Simulation summary

When MgCl2 on GeH is calculated with r2SCAN+rVV10 with HSE06 band edges, the ΔE$_{c}$ (MgCl$_{2}$ relative to GeH) is 1.41 eV. We ran r2SCAN+rVV10 with HSE06 band edges on 1L-HfNBr/1L-BiOBr and found that its ΔE$_{c}$ (HfNBr relative to BiOBr) is 0.832 eV.